Computed values

C-type dipraseodymium trioxide, neutral Pr vacancy (VPr), under praseodymium-rich conditions, 24d position at fractional coordinates 0.28, 0, 0.25 / DFT (r2SCAN) / E_f 12.7 eV
SrCaO2 (R-3m), (0001) biaxial strain, ε = -2% / PET-OMat-S+D3(BJ) (machine-learned potential) / atomic volume 15 Å³/atom
C6H9F6NdO9 (P-1) / r2SCAN+rVV10 / effective mass mn* for electrons 10° away from the a axis 2.0 m0 / effective electron mass at 9° to the c direction 2.4 m0 / effective electron mass at 10° to the b* axis 14 m0
Sc2CoNiC (P4/mmm) / r2SCAN+SOC / Co orbital moment for magnetization along the c axis 0.044 μB / Ni orbital moment for magnetization along the c axis 0.058 μB / orbital moment of Ni for a-axis magnetisation 0.037 μB